According to r2SCAN+rVV10, the aluminum arsenide (110)/SrMg₂As₂(0001) interface has a work of separation of 0.77 J/m², a shortest distance across of 2.50 Å and an interface dipole of 1.46 eV.
According to r2SCAN+rVV10, the cubic cadmium selenide (110)/Ba₂ZrO₄(001) interface has a work of separation of 0.576 J/m², a shortest distance across of 2.18 Å and an interface dipole of 2.06 eV.
At the r2SCAN+rVV10 level, the strontium fluoride (111)/calcium selenide (100) interface shows a work of separation of 0.47 J/m², a shortest distance across of 2.25 Å and an interface dipole of -0.77 eV.
At the r2SCAN+rVV10 level, the NbPd₃(001)/InGa₃N₄(010) [wurtzite (11-20)] interface (remark: this method failed a lab check: work of separation) shows a work of separation of 4.03 J/m².